WYO4 [Cmmm]; r2SCAN+U shifted to the HSE06 gap; refractive index at 589 nm (along a): 2.45; refractive index at 589 nm (along b): 2.10; refractive index at 589 nm (along c): 2.36